First-principles data

When ScNbN2 (scandium niobium nitride) (space group R-3m, rhombohedral) is calculated with the relaxation of a second structure type (r²SCAN), the calculated shift in the Kohn–Sham gap upon conversion to the chalcopyrite polymorph is 0.00 eV and the volume change on transformation to the chalcopyrite structure is 27.2 %.